Computed values

We ran DFT (r2SCAN) on hexagonal Pd₆Ge₂As [P-62m, #189] and found that its 400–700 nm absorption cross section per volume of a sphere in water in the small-particle limit is 16 μm²/μm³ and its 700–1350 nm absorption cross section per volume of a sphere in water in the small-particle limit is 4.7 μm²/μm³.
When Sc2Ga3Al3 [Pmmm] is calculated with DFT (r2SCAN), the 400–700 nm absorption cross section per volume of a sphere in water in the small-particle limit is 8.8 μm²/μm³ and the 700–1350 nm absorption cross section per volume of a sphere in water in the small-particle limit is 4.9 μm²/μm³.
When trigonal Tc₂MnKO₈ [P-3m1, #164] is calculated with DFT (r2SCAN), the 400–700 nm absorption cross section per volume of a sphere in water in the small-particle limit is 3.9 μm²/μm³ and the 700–1350 nm absorption cross section per volume of a sphere in water in the small-particle limit is 0.65 μm²/μm³.
When cubic ZnCuPdMg [F-43m, #216] is calculated with DFT (r2SCAN), the 400–700 nm absorption cross section per volume of a sphere in water in the small-particle limit is 38 μm²/μm³ and the 700–1350 nm absorption cross section per volume of a sphere in water in the small-particle limit is 0.62 μm²/μm³.
We ran DFT (r2SCAN) on Au4In2AlSn3 [P3m1] and found that its 400–700 nm absorption cross section per volume of a sphere in water in the small-particle limit is 10 μm²/μm³ and its 700–1350 nm absorption cross section per volume of a sphere in water in the small-particle limit is 2.8 μm²/μm³.
We ran DFT (r2SCAN) on trigonal Mn₄Ti₅ [P-3m1, #164] and found that its 400–700 nm absorption cross section per volume of a sphere in water in the small-particle limit is 12 μm²/μm³ and its 700–1350 nm absorption cross section per volume of a sphere in water in the small-particle limit is 6.3 μm²/μm³.
When Pd6GaAl5 [Immm] is calculated with DFT (r2SCAN), the 400–700 nm absorption cross section per volume of a sphere in water in the small-particle limit is 35 μm²/μm³ and the 700–1350 nm absorption cross section per volume of a sphere in water in the small-particle limit is 1.0 μm²/μm³.
We ran DFT (r2SCAN) on tetragonal Ag₂CuMg [I-4m2, #119] and found that its 400–700 nm absorption cross section per volume of a sphere in water in the small-particle limit is 29 μm²/μm³ and its 700–1350 nm absorption cross section per volume of a sphere in water in the small-particle limit is 0.73 μm²/μm³.
We ran DFT (r2SCAN) on C15 Co₂Hf [Fd-3m, #227] and found that its 400–700 nm absorption cross section per volume of a sphere in water in the small-particle limit is 10 μm²/μm³ and its 700–1350 nm absorption cross section per volume of a sphere in water in the small-particle limit is 3.3 μm²/μm³.
We ran r²SCAN+rVV10 on monoclinic La₃PTe₂ [C2/c, #15] and found that its 400–700 nm absorption cross section per volume of a sphere in water in the small-particle limit is 8.4 μm²/μm³ and its 700–1350 nm absorption cross section per volume of a sphere in water in the small-particle limit is 23 μm²/μm³.
When NbNi4Ru [F-43m] is calculated with DFT (r2SCAN), the 400–700 nm absorption cross section per volume of a sphere in water in the small-particle limit is 8.9 μm²/μm³ and the 700–1350 nm absorption cross section per volume of a sphere in water in the small-particle limit is 3.3 μm²/μm³.
We ran r²SCAN+rVV10 on monoclinic Y₆Ge₂AsSe₃ [C2/m, #12] and found that its 400–700 nm absorption cross section per volume of a sphere in water in the small-particle limit is 14 μm²/μm³ and its 700–1350 nm absorption cross section per volume of a sphere in water in the small-particle limit is 5.7 μm²/μm³.
We ran DFT (r2SCAN) on tetragonal Pd₄YLaSi₄ [P4/mmm, #123] and found that its 400–700 nm absorption cross section per volume of a sphere in water in the small-particle limit is 26 μm²/μm³ and its 700–1350 nm absorption cross section per volume of a sphere in water in the small-particle limit is 6.2 μm²/μm³.
When orthorhombic Zr₄GeC₂ [Cmcm, #63] is calculated with DFT (r2SCAN), the 400–700 nm absorption cross section per volume of a sphere in water in the small-particle limit is 13 μm²/μm³ and the 700–1350 nm absorption cross section per volume of a sphere in water in the small-particle limit is 6.7 μm²/μm³.
When tetragonal CrAg₆SiO₈ [I4₁/amd, #141] is calculated with DFT (r2SCAN), the 400–700 nm absorption cross section per volume of a sphere in water in the small-particle limit is 8.1 μm²/μm³ and the 700–1350 nm absorption cross section per volume of a sphere in water in the small-particle limit is 0.84 μm²/μm³.
We ran r²SCAN+rVV10 on SrBi2Sb [P4/mmm] and found that its 400–700 nm absorption cross section per volume of a sphere in water in the small-particle limit is 14 μm²/μm³ and its 700–1350 nm absorption cross section per volume of a sphere in water in the small-particle limit is 2.5 μm²/μm³.
When Ca3Ni2Cu2Sb4 [P-3m1] is calculated with DFT (r2SCAN), the 400–700 nm absorption cross section per volume of a sphere in water in the small-particle limit is 14 μm²/μm³ and the 700–1350 nm absorption cross section per volume of a sphere in water in the small-particle limit is 9.7 μm²/μm³.
When SrMgCuSi2 [I-4m2] is calculated with DFT (r2SCAN), the 400–700 nm absorption cross section per volume of a sphere in water in the small-particle limit is 14 μm²/μm³ and the 700–1350 nm absorption cross section per volume of a sphere in water in the small-particle limit is 9.1 μm²/μm³.
We ran DFT (r2SCAN) on monoclinic RuTb₂Ge₂ [C2/m, #12] and found that its 400–700 nm absorption cross section per volume of a sphere in water in the small-particle limit is 14 μm²/μm³ and its 700–1350 nm absorption cross section per volume of a sphere in water in the small-particle limit is 5.6 μm²/μm³.
We ran DFT (r2SCAN) on tetragonal Fe₅B₃ [I4/mcm, #140] and found that its 400–700 nm absorption cross section per volume of a sphere in water in the small-particle limit is 16 μm²/μm³ and its 700–1350 nm absorption cross section per volume of a sphere in water in the small-particle limit is 5.4 μm²/μm³.
When tetragonal Sn₂In [I4/mmm, #139] is calculated with DFT (r2SCAN), the 400–700 nm absorption cross section per volume of a sphere in water in the small-particle limit is 4.2 μm²/μm³ and the 700–1350 nm absorption cross section per volume of a sphere in water in the small-particle limit is 1.4 μm²/μm³.
When monoclinic Zn₅Rh₄Ge [C2/m, #12] is calculated with DFT (r2SCAN), the 400–700 nm absorption cross section per volume of a sphere in water in the small-particle limit is 18 μm²/μm³ and the 700–1350 nm absorption cross section per volume of a sphere in water in the small-particle limit is 5.6 μm²/μm³.
We ran r²SCAN+rVV10 on monoclinic BiPd₆Ba₂Sb [C2/m, #12] and found that its 400–700 nm absorption cross section per volume of a sphere in water in the small-particle limit is 20 μm²/μm³ and its 700–1350 nm absorption cross section per volume of a sphere in water in the small-particle limit is 6.6 μm²/μm³.
When hexagonal SnGaSr [P6₃/mmc, #194] is calculated with DFT (r2SCAN), the 400–700 nm absorption cross section per volume of a sphere in water in the small-particle limit is 14 μm²/μm³ and the 700–1350 nm absorption cross section per volume of a sphere in water in the small-particle limit is 2.4 μm²/μm³.